Formula & Symmetry & Theory & Result \\
\hline
Hf2Mo2N & Fd-3m & r²SCAN & unit cell volume (Z = 24) 1858 Å³; volume per atom 15.48 Å³ \\
Ni₄TaZr & F-43m, cubic & BEEF-vdW & unit cell volume (24 atoms) 328.1 Å³; volume per atom 13.67 Å³ \\
GaN₄Sc₃ & Pmmm, orthorhombic & PBEsol & unit cell volume 86.12 Å³; number of atoms in the cell 8 \\
Cs2MnAuCl6 & I4/mmm & PBE & unit cell volume (Z = 2) 636.2 Å³ \\
F₃GaMn & Cmcm, orthorhombic & r2SCAN+U & unit cell volume 306.4 Å³; number of formula units Z 4 \\
Y2OS2 & P21/c & HSE06 & unit cell volume (20 atoms) 382.8 Å³; volume per atom 19.14 Å³ \\
fcc Ac & - & PET-OMat-S (machine-learned potential) & unit cell volume (4 atoms) 181.8 Å³ \\
BiNbSe₄ & Cmmm, orthorhombic & PBE & unit cell volume (Z = 2) 345.2 Å³; volume per atom 28.77 Å³ \\
Bi₂HgInSb₂ & Pm, monoclinic & PET-OMat-S (machine-learned potential) & unit cell volume 195.0 Å³; number of formula units Z 1; volume per atom 32.50 Å³ \\
Co₂FeSb & I4/mmm, tetragonal & PBEsol & unit cell volume (Z = 2) 101.1 Å³; volume per atom 12.64 Å³ \\
MgPb₂Se₄Zn & Pm, monoclinic & PBEsol & unit cell volume 238.4 Å³; number of formula units Z 1; volume per atom 29.80 Å³ \\
MnP-type NiSi & Pnma, orthorhombic & MACE-MPA-0 (machine-learned potential) & unit cell volume 96.62 Å³; number of atoms in the cell 8; volume per atom 12.08 Å³ \\
AlN₂Zr₃ & P6₃/mmc, hexagonal & r²SCAN & unit cell volume (12 atoms) 178.7 Å³ \\
LiTi2Mn6O13 & R-3 & PBE+U & unit cell volume (hexagonal axes) 768.2 Å³; number of atoms in the cell 66 \\
rock-salt SeY & - & PBEsol & unit cell volume (Z = 4) 184.3 Å³ \\
HfO₆ScTa & P-31c, trigonal & PET-OMat-S (machine-learned potential) & unit cell volume 222.3 Å³; number of atoms in the cell 18 \\